Simulation summary

Task: estimate the hybrid HSE06, quasi-harmonic to first order, at constant pressure, with the electrons' part, if any result for AlFeN2 (space group P-4m2).
Answer: heat capacity at constant pressure at 300 K by HSE06 66.8 J/(mol K)